We ran DFT (PBEsol) on Va_La^{0} in ZnNiLa2O6 (space group C2/m, no. 12) (40-atom cell, chemical potentials of the pure elements) and found that its defect formation energy is 12.26 eV.